DFT results

[DFT-r2SCAN] La₅Si₃O₁₃ [P6₃/m, no. 176], (101̄1) facet, terminated by half a plane of O over La, O, half a plane of O and LaSiO, from the bulk band edges: E_vac − E_CBM = 2.31 eV
[DFT-r2SCAN] Ag2InBSe4 [I-4], (110) surface, ending in AgBSe2 over Se, from the bulk band edges: E_vac − E_CBM = 4.77 eV